DFT results

Pt₄Ca₄Si₃Ge in #146 | HSE06 | E_form: -1.0 eV per atom
alpha-quartz GeO₂ | revPBE | E_form: -1.5 eV per atom; vs measured: formation enthalpy -132.3 kcal/mol (hexagonal, α-quartz type, 298 K)
BaZn2Al2 in P4/mmm | optPBE-vdW | E_form: -0.3 eV per atom
KI in Fm-3m | r2SCAN | E_form: -1.7 eV per atom; vs measured: formation enthalpy -78.3 kcal/mol (NaCl type, 298 K)
Zn₂TaMg in #225 | PBEsol | E_form: 0.2 eV per atom
Ce₅C₂Cl₉ in #2 | r2SCAN+U | E_form: -2.2 eV per atom
K₂HSCl in #11 | vdW-DF3-opt1 | E_form: -1.4 eV per atom
WZr₂N₄ in #12 | r2SCAN | E_form: -1.3 eV per atom